formula, space group, method, remark, magnetic moment [μB/formula unit]
TlY2GaS4, R-3m, DFT (r2SCAN), -, 0.00
VNi6Ge6, P6/mmm, DFT-PBEsol, another spin order may be lower, 1.88
Cs2FeH4, I4/mmm, DFT (r2SCAN), another spin order may be lower, 2.00
Fe3CoPtNi, P4mm, DFT-PBE, another spin order may be lower, 11.08
LuHfTaO6, Pca2_1, DFT (r2SCAN), -, 0.00
Sr5(O2)(PO4)3, P6_3/m, DFT (r2SCAN), -, 0.00
Rh2CrSi, Cmcm, DFT (r2SCAN), -, 0.00
Sc4C3, I-43d, hybrid DFT (HSE06), -, 0.00
SmScSi, I4/mmm, DFT (r2SCAN), -, 6.13
Ca3Co2Sn7, Cmmm, DFT (r2SCAN), the magnetic order is undecided, 0.00
CsTiBO4, F-43m, DFT (r2SCAN), -, 0.00
Na2Sn3Br8, P-4m2, r²SCAN+rVV10, -, 0.00
CuBe2GaTe4, I-4, r²SCANh, -, 0.00
Ag3Cd3Ga11Te20, P1, r²SCAN+rVV10, -, 0.00
CoPdNi2, I4/mmm, WC, another spin order may be lower, 3.46
Y3Ir2Ge2, Pbcm, DFT (r2SCAN), -, 0.65
Ti4As3, I-43d, DFT-PBEsol, -, 0.00
SrEuGeSe4, Ama2, r²SCAN+rVV10, -, 0.00
KTl2HgI5, Cmc2_1, r²SCAN+rVV10, -, 0.00
HfZrIr2Co2Pb2, P-4m2, DFT-PBEsol, another spin order may be lower, 1.99
Sr4CuRu3O12, Im-3m, DFT (r2SCAN), -, 0.00
SnV6O8F6, C2/m, DFT (r2SCAN), the magnetic order is undecided, 12.00
BaMnGe, P4/nmm, DFT (r2SCAN), other calculations of this phase find no net moment, 4.12
Y3ScS6, R3, DFT (r2SCAN), -, 0.00